Calculated properties

Within r2SCAN+rVV10, Y2Gd2CBr5 in C2/m is found to have a site moments (Y) of 0.04 μB. Pd2Ni2Ti2HfAs4 in Pm was studied in r2SCAN meta-GGA, where its plasma frequency equals 1.00 eV, its rms Fermi velocity equals 1.98 ×10⁵ m/s, its resistivity times mean free path equals 104 ×10⁻¹⁶ Ω m², its lowest plasma frequency equals 0.80 eV, its highest plasma frequency equals 1.18 eV and its resistivity times mean free path along best axis equals 79.3 ×10⁻¹⁶ Ω m². Within r2SCAN meta-GGA, AuAgP4 in Cmmm is found to have an electrons per atom (filled shells, Ag 4d) of 9.8, a band centre from the Fermi level (filled shells, Ag 4d) of -4.69 eV, an electrons per atom (filled shells, Au 5d) of 9.4, a band centre from the Fermi level (filled shells, Au 5d) of -5.40 eV, an electrons per atom (filled shells, P 3p) of 3.5 and a band centre from the Fermi level (filled shells, P 3p) of -4.64 eV. In0.1875Al0.75Ga0.0625N/In0.0625Al0.625Ga0.3125N on GaN(0001) was studied in HSE06 + SOC (remark: this method failed a lab check: barrier for holes), where its hole barrier from the first layer into the second equals 0.010 eV. Bi2ZnK2Cs2 in R-3m was studied in r2SCAN meta-GGA, where its volume equals 49.6 Å³/atom. Within r2SCAN + SOC, electrons in Ba3MoO6 in R-3 is found to have a highest power factor over relaxation time (300 K) of 11 ×10¹⁰ W/(m K² s), a highest power factor over relaxation time (600 K) of 16 ×10¹⁰ W/(m K² s) and a highest power factor over relaxation time (900 K) of 18 ×10¹⁰ W/(m K² s). Ca6O5F in C2/m was studied in r2SCAN meta-GGA (remark: metallic, and in good metals electrons carry most of the heat), where its bulk over shear modulus equals 1.43, its longitudinal sound speed equals 7.69 km/s, its transverse sound speed equals 4.62 km/s, its mean sound speed equals 5.11 km/s, its Debye temperature equals 634 K and its minimum lattice thermal conductivity equals 1.6 W/(m K). Mn3FeSn2P6O24 in P1 was studied in r2SCAN+U, where its field gradient Vzz (Fe) equals 2.94 ×10²¹ V/m² and its field gradient's asymmetry (Fe) equals 0.09.